First-principles data

Formula  Space group  Functional  Magnetic moment per formula unit [μB]
MnNiPdPt  Pmmm  r2SCAN meta-GGA  5.4